| crystal | space group | functional | result |
|---|---|---|---|
| orthorhombic ZrRh₃In₂ | Cmmm, #65 | DFT-r2SCAN | absorption cross section per unit volume of a small sphere in water from 400 to 700 nm 12 μm²/μm³; absorption cross section per unit volume of a small sphere in water from 700 to 1350 nm 6.6 μm²/μm³ |
| monoclinic Na₂Li₂NpO₄ | C2/m, #12 | r²SCAN+U | ⟨q_Bader⟩(Na) 0.87 e; ⟨q_Bader⟩(Li) 0.88 e; ⟨q_Bader⟩(Np) 2.36 e; ⟨q_Bader⟩(O) -1.46 e |